Simulation summary

Formula, Symmetry, Case, Theory, Largest shift of a host atom [Å]
AgGeAsO5, C2/c, "neutral O vacancy (site 2 of 3), 32-atom cell", r²SCAN, 0.360